First-principles data

| formula | space group | system | method | remark | result |
|---|---|---|---|---|---|
| Ge6Se5Te | #12 | - | hybrid DFT (HSE06) | - | calculated min. direct gap 0.398 eV |
| C10H12INO6S | P1 | - | DFT (r2SCAN) | - | non-SOC r2SCAN band gap 3.82 eV |
| Zr8C4O | #115 | - | DFT (r2SCAN) | - | calculated bandgap 0.00 eV |
| InGaZnO glass (atomic ratio In:Ga:Zn:O = 14.3:14.3:14.3:57.1) | - | As$_\text{In}$ defect | hybrid DFT (HSE06) | this method failed its lab check; a learned potential made the glass | std. dev. of the +1/0 charge transition level (above VBM, over sites) 0.33 eV; std. dev. of the +2/0 charge transition level (above VBM, over sites) 0.36 eV |
| Ba2RbIO6 | #148 | - | DFT (r2SCAN) | - | calculated bandgap 3.54 eV |
| Mg3La/a-ZrO2 gate stack | - | - | DFT (r2SCAN) | a learned potential made the glass; this method failed a lab check: effective work function on HfO₂ | eWF 3.55 eV |
| Al3GaInP5 | #160 | (0001) biaxial strain, ε = +2.4% | DFT (r2SCAN) | - | (0001) out-of-plane strain -1.139 % |
| LiYbMn2P2 | P-3m1 | - | PET-OMat-S (machine-learned potential) | not the ground state | volume per atom 13.8 Å^3/atom |
| MoRh | P4/mmm | -1.6% biaxial strain in the (001) plane | DFT (r2SCAN) | - | volume per atom 14.2 Å^3/atom |
| C10H2N4O8Pb3 | #15 | - | r2SCAN+rVV10 | - | V_zz at the H nucleus 2.90 ×10²¹ V/m²; quadrupole asymmetry parameter for hydrogen 0.08; magnitude of the H quadrupole coupling constant 0.201 MHz; position of the highest-frequency peak in the hydrogen NQR spectrum 0.154 MHz |
| a-Ge0.5Ta0.5O1.93N0.21–GaN interface | - | - | r2SCAN with hybrid band edges | a learned potential made the glass; this method failed a lab check: barrier for electrons | electron tunneling barrier 1.265 eV |
| W2CsO6 | #141 | - | hybrid DFT (HSE06) | - | calculated bandgap 0.00 eV |
| ZrGaSi2 | Pmma | - | DFT (r2SCAN) | - | formation enthalpy -0.43 eV/atom |
| SnSrNa2Cl6 | #146 | neutral vacancy on the chlorine sublattice (site 1 of 2), 30-site supercell | hybrid DFT (HSE06) | - | average outward displacement of the defect's nearest neighbors 0.037 Å; largest host-atom relaxation distance 0.416 Å |
| Sr2CuSe2O6Cl2 | #14 | - | r2SCAN and HSE06 | - | static dielectric constant 11.5 |
| α-Bi2O5Se | - | hole transport | HSE06 + spin-orbit coupling | - | thermopower S with 1e+18 carriers/cm³ at 600 K 677 μV/K; thermopower S with 1e+19 carriers/cm³ at 600 K 479 μV/K; thermopower S with 1e+20 carriers/cm³ at 600 K 281 μV/K; thermopower S with 1e+21 carriers/cm³ at 600 K 92 μV/K |
| NbS2Br2 | #2 | - | HSE06+D3(BJ) | - | wavenumber of the lowest-lying optical phonon at the Brillouin zone centre (negative if imaginary) 76.60 cm^-1 |
| ZnSrAsO | #164 | - | DFT (r2SCAN) | - | rms displacement of O along one axis at 0 K 5.9 pm; rms displacement of O along one axis at 300 K 9.6 pm; rms displacement of Zn along one axis at 0 K 4.5 pm; rms displacement of Zn along one axis at 300 K 10.0 pm; rms displacement of As along one axis at 0 K 4.1 pm; rms displacement of As along one axis at 300 K 9.0 pm |
| tetragonal PbTiO3(100) on cubic ZnSe(110) | - | - | r2SCAN+rVV10 with HSE06 band edges | - | valence band discontinuity ΔE_v (positive if higher in PbTiO3) -0.63 eV; conduction band discontinuity ΔE_c (positive if higher in PbTiO3) -0.11 eV |
| alpha-V2O5 | #59 | lithium interstitial defect | hybrid DFT (HSE06) | further charges may be stable | emission FWHM at 300 K for hole capture in charge state 0 0.66 eV |
| K2HBO2 | #36 | - | r2SCAN + spin-orbit coupling | - | r2SCAN+SOC band gap 5.22 eV |
| Hf3Ru2Ir | P4/mmm | (110) surface, 9.2 Å film | DFT (PBEsol) | - | work function Φ 4.40 eV |
| Au2SrGe | #63 | - | DFT (r2SCAN) | - | magnitude of the Ge quadrupole coupling constant 27.7 MHz; position of the highest-frequency peak in the germanium NQR spectrum 4.45 MHz |
| LuLiRb2Cl6 | #225 | - | DFT (r2SCAN) | - | formation enthalpy -2.41 eV/atom |